BeO [P42/mnm]; Tersoff (force field); unit cell volume 63.47 Å³; number of atoms in the cell 8
MnCrIr6 [P-6m2]; r²SCAN+rVV10; cell volume 109.0 Å³; number of atoms in the cell 8
B1 rubidium fluoride; DFT-r2SCAN; unit-cell volume 179.0 Å³; number of atoms in the cell 8; volume per atom 22.38 Å³
tetragonal AgMgLaSi$_{2}$ [I$\bar{4}$m2, tetragonal]; DFT-r2SCAN; unit cell volume 204.3 Å³; number of formula units Z 2; volume per atom 20.43 Å³
monoclinic ordered BeI$_{0.5}$Cl$_{1.5}$ [Cm, monoclinic]; r²SCAN+rVV10; unit-cell volume (12 atoms) 311.4 Å³
tetragonal InAgRh$_{2}$ [P4/mmm, tetragonal]; HSE03; volume of the conventional unit cell (4 atoms) 64.22 Å³
orthorhombic Be$_{2}$Cd$_{2}$S$_{3}$Se [Pmm2, orthorhombic]; PET-OMat-S (machine-learned potential); volume of the unit cell 163.6 Å³; number of formula units Z 1; volume per atom 20.45 Å³
rhombohedral Al$_{2}$Ga$_{3}$In$_{3}$N$_{8}$ [R3m, rhombohedral]; DFT-PBEsol; unit cell volume (hexagonal axes) 606.3 Å³; number of formula units Z 3
monoclinic ScBi$_{2}$O$_{4}$F [C2/m, monoclinic]; DFT-PBEsol; conventional cell volume 214.9 Å³; number of atoms in the cell 16; volume per atom 13.43 Å³
Sb4Se3Te3 [P1]; PET-OMAD-S+D3(BJ) (machine-learned potential); volume of the unit cell 271.4 Å³; number of formula units Z 1; volume per atom 27.14 Å³
Zr2SiGeO8 [I-4m2]; DFT-PBEsol; cell volume (24 atoms) 272.2 Å³
YNi2Si2 [I4/mmm]; DFT-r2SCAN; unit-cell volume 148.3 Å³; number of atoms in the cell 10
perovskite strontium chromite; DFT-r2SCAN; unit cell volume (Z = 1) 55.35 Å³
trigonal Sc$_{2}$CaTe$_{3}$ [P$\bar{3}$m1, trigonal]; SevenNet-l3i5 (machine-learned potential); volume of the conventional unit cell 166.4 Å³; number of atoms in the cell 6
orthorhombic Al$_{3}$B$_{2}$P$_{5}$ [Imm2, orthorhombic]; DFT-PBEsol; volume of the unit cell (Z = 2) 329.9 Å³
hexagonal AlHf$_{4}$TiC$_{2}$ [P$\bar{6}$m2, hexagonal]; r²SCAN+SOC; volume of the conventional unit cell 133.0 Å³; number of atoms in the cell 8
α-germanium telluride; DFT (LDA); unit cell volume (hexagonal axes, Z = 3) 154.2 Å³
tetragonal RuCaSr$_{2}$O$_{6}$ [I4/m, tetragonal]; DFT-HSE06; cell volume 269.6 Å³; number of atoms in the cell 20; volume per atom 13.48 Å³
TaNbO5 [Pm]; DFT-PBEsol; conventional cell volume 96.22 Å³; number of atoms in the cell 7; volume per atom 13.75 Å³
cubic lithium oxide [Pn$\bar{3}$m, cubic]; WC; volume of the unit cell (Z = 2) 72.47 Å³
triclinic MgNa$_{4}$SiGeSe$_{6}$ [P1, triclinic]; DFT-HSE06; conventional cell volume 313.3 Å³; number of formula units Z 1
monoclinic CoRb$_{2}$Se$_{2}$O$_{6}$ [C2/m, monoclinic]; PBE+U; volume of the conventional unit cell 365.2 Å³; number of formula units Z 2
AgHF2 [P63/mmc]; DFT-r2SCAN; unit-cell volume (Z = 2) 111.8 Å³; volume per atom 13.98 Å³
hexagonal WSnTe$_{4}$ [P$\bar{6}$m2, hexagonal]; rev-vdW-DF2; unit cell volume (Z = 1) 169.9 Å³; volume per atom 28.31 Å³
tetragonal ZnPt$_{2}$Sc [P4/mmm, tetragonal]; MS-PBEl; cell volume V (4 atoms) 63.37 Å³; volume per atom 15.84 Å³
Heusler GaCu$_{2}$Sc; PET-OMAD-S (machine-learned potential); unit cell volume (16 atoms) 226.9 Å³
Mn2PtCu8 [C2/m]; DFT-r2SCAN (remark: not the ground state); unit cell volume (Z = 2) 275.5 Å³
tetragonal zirconium oxysulfide [P$\bar{4}$m2, tetragonal]; DFT (LDA) (remark: doubtful: it relaxed to a cell whose proportions differ from the given one's by over 8%); cell volume V 107.0 Å³; number of formula units Z 2
orthorhombic Ba$_{4}$SeSH$_{4}$ [Cmmm, orthorhombic]; PET-OMat-S+D3(BJ) (machine-learned potential); unit cell volume (Z = 2) 464.1 Å³
BaMg9Zn2 [I41/amd]; DFT-r2SCAN; unit cell volume 1133 Å³; number of atoms in the cell 48
cubic zirconia; DFT-PBE; volume of the unit cell (Z = 4) 134.1 Å³
tetragonal ScYS$_{2}$ [P4/mmm, tetragonal]; DFT (LDA); cell volume V (Z = 1) 73.57 Å³